Crystal	Space group	Functional	Result
Ca₆ZnGa	I4/mmm	DFT-PBEsol	volume of the conventional unit cell (Z = 2) 508.3 Å³
MgCaO2	R-3m	DFT-PBEsol	cell volume V (hexagonal axes) 137.2 Å³; number of formula units Z 3
B2 MgLa	Pm-3m	optB88-vdW	volume of the conventional unit cell (2 atoms) 61.37 Å³; volume per atom 30.69 Å³
Ga₅BSb₆	Pmm2	DFT-PBEsol	unit-cell volume 317.9 Å³; number of atoms in the cell 12; volume per atom 26.49 Å³